Computed values

Within r2SCAN meta-GGA, a (001)-oriented ScTi₂N₂ surface [C2/m] is found to have a WF of 3.04 eV.
Within HSE06+SOC, electrons in RbLiCrO4 [P31c] (remark: The electrons are so heavy that they may hop rather than move in bands, which the calculation assumes) is found to have a largest ratio of power factor to scattering time at 300 K of 12 ×10¹⁰ W/(m K² s), a largest ratio of power factor to scattering time at 600 K of 12 ×10¹⁰ W/(m K² s) and a largest ratio of power factor to scattering time at 900 K of 9.9 ×10¹⁰ W/(m K² s).
A silicon monovacancy (V_Si) in BeSiP₂ [I-42d] (in the growth limit that most favours this defect) was studied in r2SCAN with HSE06 band edges (remark: further charges may be stable), where its energy of formation for net charge +2 with the electron chemical potential at the VBM equals 1.53 eV, its energy of formation for net charge +1 with the electron chemical potential at the VBM equals 1.88 eV, its energy of formation for net charge 0 with the electron chemical potential at the VBM equals 2.81 eV, its energy of formation for net charge -1 with the electron chemical potential at the VBM equals 5.08 eV, its energy of formation for net charge -2 with the electron chemical potential at the VBM equals 6.69 eV and its energy of formation for net charge -3 with the electron chemical potential at the VBM equals 8.78 eV.
SrZrV₂O₈ [C2/m] was studied in r2SCAN shifted to the HSE06 gap, where its nb(589 nm) equals 1.98, its n(589 nm) nearly ⊥ bc equals 1.98 and its n (λ = 589 nm, E at 4° to c) equals 2.04.